First-principles data

Fe3Sn4 [C2/m] / DFT-r2SCAN / unit cell volume: 266.7 Å³ / number of atoms in the cell: 14 / volume per atom: 19.05 Å³
MgRhSi [Pnma, #62] / DFT-r2SCAN / unit cell volume: 183.7 Å³ / number of atoms in the cell: 12
Tl2ZnSnSe4 [I-42m] / PET-OMat-S (machine-learned potential) / unit cell volume: 459.3 Å³ / number of atoms in the cell: 16 / volume per atom: 28.71 Å³
Ca3As2 [P-4m2] / r2SCAN+rVV10 / unit cell volume: 165.2 Å³ / number of formula units Z: 1
NiSn₂ [I4/mcm, #140] / DFT-PBEsol / unit cell volume: 221.6 Å³ / number of formula units Z: 4
Sn₂Pb₂S₂TeSe [Pm, #6] / rVV10 / unit cell volume: 239.8 Å³ / number of formula units Z: 1
ordered Hf₀.₅Zr₀.₅O₂ [P2₁, #4] / MACE-MPA-0 (machine-learned potential) / unit cell volume: 144.4 Å³ / number of atoms in the cell: 12 / volume per atom: 12.04 Å³
CdSnO₃ [R32, #155] / PBE+D3 / unit cell volume (hexagonal axes): 404.4 Å³ / number of atoms in the cell: 30
ZrWC [P3m1, #156] / DFT-PBE / unit cell volume: 43.34 Å³ / number of atoms in the cell: 3
Pt₂Te₃ [R3̄c, #167] / r2SCAN+rVV10 / unit cell volume (hexagonal axes): 741.9 Å³ / number of atoms in the cell: 30
Rb₂AuBi [Cmcm, #63] / DFT-PBEsol / unit cell volume (16 atoms): 611.5 Å³
Ba₂Ir₃Pt [R3̄m, #166] / SOGGA / unit cell volume (hexagonal axes): 351.8 Å³ / number of atoms in the cell: 18
ScGe₂SbS₅ [P3m1, #156] / DFT (LDA) / unit cell volume: 180.3 Å³ / number of formula units Z: 1 / volume per atom: 20.03 Å³
K₂InAlTe₄ [I4̄2m, #121] / r2SCAN+rVV10 / unit cell volume: 526.1 Å³ / number of formula units Z: 2
Hg5Se2Te3 [R3m] / PET-MAD-S 1.6 (machine-learned potential) / unit cell volume (hexagonal axes): 997.0 Å³ / number of formula units Z: 3
BeZn₄S₄Se [R3m, #160] / MACE-MPA-0 (machine-learned potential) / unit cell volume (hexagonal axes): 593.3 Å³ / number of formula units Z: 3 / volume per atom: 19.78 Å³
antiperovskite Ti3InC [Pm-3m] / DFT-r2SCAN / unit cell volume: 75.80 Å³ / number of atoms in the cell: 5 / volume per atom: 15.16 Å³
HfSiO4 [I41/amd] / PET-OMat-S (machine-learned potential) / unit cell volume: 263.3 Å³ / number of atoms in the cell: 24
CsKCa₂F₆ [Imm2, #44] / r2SCAN0 / unit cell volume: 350.0 Å³ / number of formula units Z: 2
wurtzite SiGe [P6₃mc, #186] / DFT-r2SCAN / unit cell volume: 85.16 Å³ / number of formula units Z: 2
MgBe₃B₂N₂ [R3m, #160] / DFT-r2SCAN / unit cell volume (hexagonal axes): 187.9 Å³ / number of atoms in the cell: 24
Mg₂CdZn₂O₅ [I4̄m2, #119] / MACE-MPA-0 (machine-learned potential) / unit cell volume: 262.7 Å³ / number of formula units Z: 2 / volume per atom: 13.14 Å³
InGaAsSb [Pm, #6] / DFT-PBEsol / unit cell volume (8 atoms): 226.8 Å³ / volume per atom: 28.35 Å³
CaGeI₄ [C2/m, #12] / DFT (LDA) / unit cell volume: 425.0 Å³ / number of atoms in the cell: 12 / volume per atom: 35.42 Å³
AgInGeSe₄ [Pnma, #62] / DFT-r2SCAN / unit cell volume (Z = 4): 716.5 Å³
Ti₃Mo₅ [P4/mmm, #123] / DFT-r2SCAN / unit cell volume: 125.4 Å³ / number of formula units Z: 1
MnF₂ [I4/mmm, #139] / CHGNet 0.3.0 (machine-learned potential) / unit cell volume (Z = 2): 72.69 Å³
LaRuGa₃ [Pm3̄m, #221] / DFT-r2SCAN / unit cell volume (Z = 3): 285.2 Å³
Zr2GeN4 [Fd-3m] / DFT-r2SCAN / unit cell volume: 699.4 Å³ / number of atoms in the cell: 56
delafossite AgGaO₂ [R3̄m, #166] / DFT-r2SCAN / unit cell volume (hexagonal axes, Z = 3): 143.6 Å³
Co₃N [P6̄m2, #187] / PET-OMat-S (machine-learned potential) / unit cell volume: 38.37 Å³ / number of formula units Z: 1
Hf₂Ti₃Rh [R3̄m, #166] / SevenNet-0 (machine-learned potential) / unit cell volume (hexagonal axes): 326.0 Å³ / number of formula units Z: 3 / volume per atom: 18.11 Å³